DFT results

DFT-r2SCAN run on K4TcO5 in I4 finished: cell volume V (Z = 2) = 350.2 Å³, volume per atom = 17.51 Å³
CHGNet 0.3.0 (machine-learned potential) run on Rb2TiF5 in Immm finished: cell volume V = 312.1 Å³, number of formula units Z = 2
DFT-HSE06 run on SrPdSi3 in I4mm finished: cell volume V = 184.7 Å³, number of atoms in the cell = 10
DFT-PBE run on Mg10AlIn3 in Cm finished: cell volume V = 641.7 Å³, number of formula units Z = 2
DFT-PBEsol run on orthorhombic platinum monogermanide finished: cell volume V (8 atoms) = 129.3 Å³
PET-OMat-S (machine-learned potential) run on Fe3Co2Ni in P4/mmm finished: cell volume V (6 atoms) = 68.76 Å³
DFT-PBEsol run on SrCu in R-3m finished: cell volume V (hexagonal axes) = 355.5 Å³, number of atoms in the cell = 12, volume per atom = 29.62 Å³
DFT-r2SCAN run on In2GaPAs2 in Pm finished: cell volume V = 307.8 Å³, number of formula units Z = 2
DFT-r2SCAN run on iridium diarsenide in Fm-3m finished: cell volume V = 213.5 Å³, number of formula units Z = 4
PET-MAD-S 1.6 (machine-learned potential) run on Ga2Al2NAs3 in Pm finished: cell volume V (Z = 1) = 157.0 Å³, volume per atom = 19.62 Å³
DFT-r2SCAN run on Nb5P4 in I4/m finished: cell volume V = 321.8 Å³, number of atoms in the cell = 18
DFT-PBE run on PtCoPd in I4mm finished: cell volume V (Z = 2) = 84.59 Å³, volume per atom = 14.10 Å³
DFT-PBE run on CoNiAl2 in P4/mmm finished: cell volume V = 47.59 Å³, number of atoms in the cell = 4, volume per atom = 11.90 Å³
SevenNet-0 (machine-learned potential) run on Ta3Fe3Ni3Al2Ga in Imm2 finished: cell volume V (Z = 2) = 316.1 Å³, volume per atom = 13.17 Å³
DFT-PBEsol run on tetragonal tin monophosphide finished: cell volume V (4 atoms) = 86.65 Å³
PET-OMat-S (machine-learned potential) run on Sr2MgSe3 in Immm finished: cell volume V (12 atoms) = 334.7 Å³, volume per atom = 27.89 Å³
WC run on Au2Zn in Cmc21 finished: cell volume V = 195.3 Å³, number of formula units Z = 4
DFT (LDA) run on Nb3Mo3PtAl in Pmm2 finished: cell volume V (8 atoms) = 125.6 Å³, volume per atom = 15.70 Å³
SCAN+rVV10 run on Pd8SnGe in C2/m finished: cell volume V = 327.2 Å³, number of formula units Z = 2
PET-OMat-S (machine-learned potential) run on AgGaGeSe4 in I-4 finished: cell volume V = 370.0 Å³, number of formula units Z = 2, volume per atom = 26.43 Å³
AM05 run on AgTlGeBr6 in P312 finished: cell volume V = 298.6 Å³, number of atoms in the cell = 9
PET-OMAD-S+D3(BJ) (machine-learned potential) run on scandium(III) iodide in P-31m finished: cell volume V = 266.5 Å³, number of atoms in the cell = 8
DFT-r2SCAN run on CrFeRhGe in I-4m2 finished: cell volume V = 106.2 Å³, number of atoms in the cell = 8
WC run on In3AlSb4 in Pm finished: cell volume V = 267.6 Å³, number of formula units Z = 1, volume per atom = 33.45 Å³
DFT-PBEsol run on Na3AsSe3 in R3c finished: cell volume V (hexagonal axes) = 1025 Å³, number of atoms in the cell = 42
PET-MAD-S 1.6 (machine-learned potential) run on In3Al5Sb8 in P3m1 finished: cell volume V = 503.5 Å³, number of formula units Z = 1
r2SCAN+D3 run on Cu2AuTaTe4 in P-42m finished: cell volume V (8 atoms) = 215.4 Å³
DFT-PBEsol run on Pb4SnSeTe4 in R3m finished: cell volume V (hexagonal axes) = 957.0 Å³, number of atoms in the cell = 30, volume per atom = 31.90 Å³
DFT-PBEsol run on Sr12Co4MnGa6RhAs6O18 in C222 finished: cell volume V (96 atoms) = 1414 Å³
SevenNet-0 (machine-learned potential) run on BaCa2PbO in P4/mmm finished: cell volume V (Z = 1) = 138.5 Å³
DFT-r2SCAN run on L21 Fe2VGa finished: cell volume V = 194.6 Å³, number of atoms in the cell = 16
MACE-MPA-0 (machine-learned potential) run on BiMn2VO7 in Cm finished: cell volume V = 283.2 Å³, number of atoms in the cell = 22, volume per atom = 12.87 Å³